compound  symmetry  system  method  remark  result
trigonal Mg4Sb2O9  P-3c1  antimony on the magnesium site (SbMg), 4d (1/3, 2/3, z) with z = 0.02  r2SCAN with HSE06 band edges  further charges may be stable  photoluminescence linewidth at 300 K for recombination of a valence-band hole with the defect in charge state +1 0.63 eV
orthorhombic CsAsSe2  Pbca  bromine-on-selenium substitution (BrSe), 8c site (0.14, 0.03, 0.42)  r2SCAN+rVV10 with HSE06 band edges  -  emission bandwidth at 300 K for electron capture by a center of charge +1 0.47 eV
K2NiF4-type calcium orthosilicate  -  arsenic-on-silicon substitution (AsSi)  r2SCAN with HSE06 band edges  -  photoluminescence linewidth at 300 K for recombination of a valence-band hole with the defect in charge state -1 0.81 eV
3C-carborundum  -  cobalt-on-carbon substitution (CoC)  r2SCAN with HSE06 band edges  further charges may be stable  emission bandwidth at 300 K for electron capture by a center of charge +2 0.41 eV
monoclinic Ba2LaAg5S6  C2/m  sulfur vacancy defect (VS), 4i site at (0.41, 0, 0.26)  r2SCAN with HSE06 band edges  further charges may be stable; From another starting structure this defect rearranged the whole cell, so a lower form exists, its energies are upper limits, and its levels may be wrong  emission bandwidth at 300 K for electron capture by a center of charge +2 0.47 eV
orthorhombic BaHgSe2  Pmc2_1  mercury on the selenium site (HgSe), 2a site at (0, 0.23, 0.62)  r2SCAN+rVV10 with HSE06 band edges  -  photoluminescence linewidth at 300 K for recombination of a valence-band hole with the defect in charge state 0 0.30 eV
rutile tin(IV) oxide  -  aluminum-on-tin substitution (AlSn)  HSE06  -  emission bandwidth at 300 K for electron capture by a center of charge 0 0.72 eV
rutile HfO2  P42/mnm  Nb on Hf's site  r2SCAN with HSE06 band edges  -  photoluminescence linewidth at 300 K for recombination of a valence-band hole with the defect in charge state 0 0.68 eV
zircon-type ZrSiO4  -  interstitial zirconium (Zr_i)  r2SCAN with HSE06 band edges  -  photoluminescence linewidth at 300 K for recombination of a valence-band hole with the defect in charge state +2 0.59 eV
α-quartz silicon(IV) oxide  P3_221  gallium-on-silicon substitution (GaSi)  HSE06  further charges may be stable  emission bandwidth at 300 K for electron capture by a center of charge 0 0.88 eV
SrCa2O3  P-3m1  Li on Ca's site  r2SCAN with HSE06 band edges  further charges may be stable  emission bandwidth at 300 K for electron capture by a center of charge 0 0.61 eV
NdB3O6  C2/c  Zr on Nd's site  r2SCAN with HSE06 band edges  -  photoluminescence linewidth at 300 K for recombination of a valence-band hole with the defect in charge state 0 0.74 eV
rhombohedral Ba7Zr(BO3)6  R-3  nitrogen-on-oxygen substitution (NO), at (0.04, 0.15, 0.38), Wyckoff 18f  r2SCAN with HSE06 band edges  -  emission bandwidth at 300 K for electron capture by a center of charge 0 0.75 eV
lapieite (CuNiSbS3)  -  fluorine-on-sulfur substitution (FS), 4a site at (0.21, 0.13, 0.91)  r2SCAN with HSE06 band edges  -  photoluminescence linewidth at 300 K for recombination of a valence-band hole with the defect in charge state 0 0.22 eV
rhombohedral ordered Mg0.5Zn0.5Se  R3m  zinc on the selenium site (ZnSe), 3a site at (0, 0, 0.13)  r2SCAN+rVV10 with HSE06 band edges  -  emission bandwidth at 300 K for electron capture by a center of charge +2 0.49 eV
monoclinic CaAl2SiO6  Cc  aluminum on the calcium site (AlCa)  r2SCAN with HSE06 band edges  -  photoluminescence linewidth at 300 K for recombination of a valence-band hole with the defect in charge state 0 0.86 eV